First-principles data

Q: What does HSE06 with spin–orbit coupling give for BaIn intermetallic in Cmcm?
A: The undoped Seebeck coefficient (c, 300 K) is 0 μV/K, the undoped Seebeck coefficient (c, 600 K) is -3 μV/K and the undoped Seebeck coefficient (c, 900 K) is -10 μV/K.

Q: What does HSE06 with spin–orbit coupling give for CaCuAs in P63/mmc?
A: The undoped Seebeck coefficient (a, 300 K) is 569 μV/K, the undoped Seebeck coefficient (a, 600 K) is 284 μV/K, the undoped Seebeck coefficient (a, 900 K) is 200 μV/K, the undoped Seebeck coefficient (c, 300 K) is -277 μV/K, the undoped Seebeck coefficient (c, 600 K) is -229 μV/K and the undoped Seebeck coefficient (c, 900 K) is -201 μV/K.

Task: estimate the HSE06 with spin–orbit coupling result for Cu2ZnSnTe2Se2 in C2.
Answer: undoped Seebeck coefficient (300 K) -516 μV/K, undoped Seebeck coefficient (600 K) -260 μV/K and undoped Seebeck coefficient (900 K) -168 μV/K

Task: estimate the r²SCAN with spin–orbit coupling result for AgP3S6 in P2/c.
Answer: undoped Seebeck coefficient (second, 900 K) -259 μV/K and undoped Seebeck coefficient (third, 900 K) -403 μV/K

Q: What does r²SCAN with spin–orbit coupling give for Sc2TeSe2 in Immm (remark: The undoped crystal's own electrons and holes change the coefficient by 10 μV/K or more up to 10¹⁸ per cm³ at 900 K, and the second set's often at heavier doping and lower temperature too. Those values hang on the gap, and on giving electrons and holes the same relaxation time. r2SCAN usually makes a gap too narrow. HSE06 gives these bands a gap of 1.16 eV)?
A: The undoped Seebeck coefficient (600 K) is 190 μV/K and the undoped Seebeck coefficient (900 K) is 92 μV/K.

Task: estimate the r²SCAN with spin–orbit coupling result for the yttrium silver titanium sulfide Y3Ag3TiS8 in R-3m (remark: The undoped crystal's own electrons and holes change the coefficient by 10 μV/K or more up to 10¹⁹ per cm³ at 900 K, and the second set's often at heavier doping and lower temperature too. Those values hang on the gap, and on giving electrons and holes the same relaxation time. r2SCAN usually makes a gap too narrow. HSE06 gives these bands a gap of 1.70 eV).
Answer: undoped Seebeck coefficient (a, 600 K) 477 μV/K, undoped Seebeck coefficient (a, 900 K) 386 μV/K, undoped Seebeck coefficient (c, 600 K) 708 μV/K and undoped Seebeck coefficient (c, 900 K) 526 μV/K

Q: What does r²SCAN with spin–orbit coupling give for LaAsTe in Pnma (remark: The undoped crystal's own electrons and holes change the coefficient by 10 μV/K or more up to 10¹⁸ per cm³ at 300 K, up to 10¹⁹ at 600 K and up to 10²⁰ at 900 K, and the second set's often at heavier doping and lower temperature too. Those values hang on the gap, and on giving electrons and holes the same relaxation time. r2SCAN usually makes a gap too narrow. HSE06 gives these bands a gap of 0.39 eV)?
A: The undoped Seebeck coefficient (c, 300 K) is -272 μV/K, the undoped Seebeck coefficient (c, 600 K) is -109 μV/K and the undoped Seebeck coefficient (c, 900 K) is -37 μV/K.

Q: What does HSE06 with spin–orbit coupling give for LuAgSi in P-62m?
A: The undoped Seebeck coefficient (300 K) is -17 μV/K, the undoped Seebeck coefficient (600 K) is -18 μV/K and the undoped Seebeck coefficient (900 K) is -10 μV/K.

Q: What does HSE06 with spin–orbit coupling give for BiSb3Te6 in R-3m?
A: The undoped Seebeck coefficient (a, 300 K) is 5 μV/K, the undoped Seebeck coefficient (a, 600 K) is 16 μV/K, the undoped Seebeck coefficient (a, 900 K) is 9 μV/K, the undoped Seebeck coefficient (c, 300 K) is 343 μV/K, the undoped Seebeck coefficient (c, 600 K) is 310 μV/K and the undoped Seebeck coefficient (c, 900 K) is 252 μV/K.

Q: What does r²SCAN with spin–orbit coupling give for ThGa2 intermetallic in P6/mmm (remark: The undoped crystal's own electrons and holes change the coefficient by 10 μV/K or more up to 10²¹ per cm³ at 300 K, up to 10²¹ at 600 K and up to 10²¹ at 900 K, and the second set's often at heavier doping and lower temperature too. Those values, of which some even have their sign reversed, hang on the overlap, and on giving electrons and holes the same relaxation time. r2SCAN can close a real gap)?
A: The undoped Seebeck coefficient (300 K) is -37 μV/K, the undoped Seebeck coefficient (600 K) is -55 μV/K and the undoped Seebeck coefficient (900 K) is -57 μV/K.

Task: estimate the HSE06 with spin–orbit coupling result for the sodium indium selenide NaInSe2 in R-3m.
Answer: undoped Seebeck coefficient (a, 900 K) -417 μV/K and undoped Seebeck coefficient (c, 900 K) -930 μV/K

Task: estimate the HSE06 with spin–orbit coupling result for CaIr2B2 in Fddd.
Answer: undoped Seebeck coefficient (a, 300 K) -14 μV/K, undoped Seebeck coefficient (a, 600 K) -23 μV/K, undoped Seebeck coefficient (a, 900 K) -31 μV/K, undoped Seebeck coefficient (b, 300 K) 6 μV/K, undoped Seebeck coefficient (b, 600 K) 14 μV/K and undoped Seebeck coefficient (b, 900 K) 23 μV/K

Q: What does HSE06 with spin–orbit coupling give for Sc2Se2S in C2/m?
A: The undoped Seebeck coefficient (best conducting, 900 K) is -183 μV/K, the undoped Seebeck coefficient (second, 900 K) is -151 μV/K and the undoped Seebeck coefficient (third, 900 K) is -41 μV/K.

Task: estimate the r²SCAN with spin–orbit coupling result for ordered Cd0.5Zn0.5Te in R3m.
Answer: undoped Seebeck coefficient (600 K) -547 μV/K and undoped Seebeck coefficient (900 K) -369 μV/K

Task: estimate the r²SCAN with spin–orbit coupling result for HT-TiPtGe (remark: The undoped crystal's own electrons and holes change the coefficient by 10 μV/K or more up to 10²⁰ per cm³ at 300 K, up to 10²¹ at 600 K and up to 10²¹ at 900 K, and the second set's often at heavier doping and lower temperature too. Those values hang on the overlap, and on giving electrons and holes the same relaxation time. HSE06 gives these bands no gap).
Answer: undoped Seebeck coefficient (a, 300 K) 50 μV/K, undoped Seebeck coefficient (a, 600 K) 54 μV/K, undoped Seebeck coefficient (a, 900 K) 47 μV/K, undoped Seebeck coefficient (b, 300 K) 6 μV/K, undoped Seebeck coefficient (b, 600 K) -6 μV/K and undoped Seebeck coefficient (b, 900 K) 5 μV/K

Task: estimate the r²SCAN with spin–orbit coupling result for NdAgPb intermetallic in P6_3mc (remark: The undoped crystal's own electrons and holes change the coefficient by 10 μV/K or more up to 10²⁰ per cm³ at 300 K, up to 10²⁰ at 600 K and up to 10²⁰ at 900 K, and the second set's often at heavier doping and lower temperature too. Those values, of which some even have their sign reversed, hang on the overlap, and on giving electrons and holes the same relaxation time. r2SCAN can close a real gap. In the DFT code and without spin-orbit coupling, HSE06 gives these bands no gap).
Answer: undoped Seebeck coefficient (300 K) -21 μV/K, undoped Seebeck coefficient (600 K) -31 μV/K and undoped Seebeck coefficient (900 K) -33 μV/K

Task: estimate the HSE06 with spin–orbit coupling result for ordered Ga0.5Al0.5Te in P-6m2.
Answer: undoped Seebeck coefficient (a, 600 K) -532 μV/K, undoped Seebeck coefficient (a, 900 K) -398 μV/K, undoped Seebeck coefficient (c, 600 K) 797 μV/K and undoped Seebeck coefficient (c, 900 K) 563 μV/K

Task: estimate the HSE06 with spin–orbit coupling result for MoTe4Br in P-1.
Answer: undoped Seebeck coefficient (best conducting, 600 K) -719 μV/K, undoped Seebeck coefficient (best conducting, 900 K) -561 μV/K, undoped Seebeck coefficient (second, 600 K) -221 μV/K, undoped Seebeck coefficient (second, 900 K) -184 μV/K and undoped Seebeck coefficient (third, 900 K) 118 μV/K

Task: estimate the HSE06 with spin–orbit coupling result for ordered Sc2Se2.5S0.5 in C2/m.
Answer: undoped Seebeck coefficient (third, 300 K) 839 μV/K, undoped Seebeck coefficient (third, 600 K) 535 μV/K and undoped Seebeck coefficient (third, 900 K) 429 μV/K

Q: What does r²SCAN with spin–orbit coupling give for Cu2CdSnTe2S2 in Fmm2 (remark: The undoped crystal's own electrons and holes change the coefficient by 10 μV/K or more up to 10¹⁹ per cm³ at 300 K, up to 10²⁰ at 600 K and up to 10²⁰ at 900 K, and the second set's often at heavier doping and lower temperature too. Those values, of which some even have their sign reversed, hang on the gap, and on giving electrons and holes the same relaxation time. r2SCAN usually makes a gap too narrow. HSE06 gives these bands a gap of 0.53 eV)?
A: The undoped Seebeck coefficient (300 K) is -90 μV/K, the undoped Seebeck coefficient (600 K) is -62 μV/K and the undoped Seebeck coefficient (900 K) is -47 μV/K.

Q: What does HSE06 with spin–orbit coupling give for Ag2CdSiTe4 in I-42m?
A: The undoped Seebeck coefficient (600 K) is -486 μV/K and the undoped Seebeck coefficient (900 K) is -321 μV/K.

Q: What does HSE06 with spin–orbit coupling give for Bi2SeS2 in R-3m?
A: The undoped Seebeck coefficient (300 K) is -591 μV/K, the undoped Seebeck coefficient (600 K) is -256 μV/K and the undoped Seebeck coefficient (900 K) is -163 μV/K.

Task: estimate the HSE06 with spin–orbit coupling result for As2Se2S in C2/m.
Answer: undoped Seebeck coefficient (600 K) -510 μV/K and undoped Seebeck coefficient (900 K) -379 μV/K

Q: What does r²SCAN with spin–orbit coupling give for MoAl5 intermetallic in P6_322 (remark: The undoped crystal's own electrons and holes change the coefficient by 10 μV/K or more up to 10²¹ per cm³ at 300 K, up to 10²¹ at 600 K and up to 10²¹ at 900 K, and the second set's often at heavier doping and lower temperature too. Those values, of which some even have their sign reversed, hang on the overlap, and on giving electrons and holes the same relaxation time. HSE06 gives these bands no gap)?
A: The undoped Seebeck coefficient (300 K) is 0 μV/K, the undoped Seebeck coefficient (600 K) is -1 μV/K and the undoped Seebeck coefficient (900 K) is -2 μV/K.